Computed values

CoSn3(PO4)4 (Pm) by r2SCAN+U -> ΔE_hull 108 meV per atom, mass per unit volume 4.31 g cm⁻³, ΔE_f with SOC -2.107 eV/atom
LiFe2Br8 (P-1, no. 2) by r2SCAN+U+rVV10 -> ΔE_hull 94 meV per atom, mass per unit volume 3.79 g cm⁻³
CuInHfTe3 (P21/m) by r2SCAN+rVV10 -> ΔE_hull 76 meV per atom, atomisation energy per atom 4.06 eV/atom, mass per unit volume 7.30 g cm⁻³, ΔE_f with SOC -0.551 eV/atom
Cs8HBr4Cl3 (R-3m, no. 166) by r2SCAN+rVV10 -> ΔE_hull 45 meV per atom, atomisation energy per atom 3.05 eV/atom, mass per unit volume 3.58 g cm⁻³
Ba3NpPu2O9 (P-3m1, no. 164) by r2SCAN+U -> ΔE_hull 44 meV per atom, mass per unit volume 8.18 g cm⁻³
YGaO3 (P63/mmc) by r²SCAN -> ΔE_hull 56 meV per atom, atomisation energy per atom 6.07 eV/atom, mass per unit volume 5.55 g cm⁻³
Tl2Y2TiS6 (C2/m, no. 12) by r2SCAN+rVV10 -> ΔE_hull 47 meV per atom, atomisation energy per atom 4.97 eV/atom, mass per unit volume 4.88 g cm⁻³, ΔE_f with SOC -1.601 eV/atom
CsBiZnTe3 (Cmcm, no. 63) by r2SCAN+rVV10 -> ΔE_hull 1 meV per atom, atomisation energy per atom 2.77 eV/atom, mass per unit volume 6.02 g cm⁻³, ΔE_f with SOC -0.637 eV/atom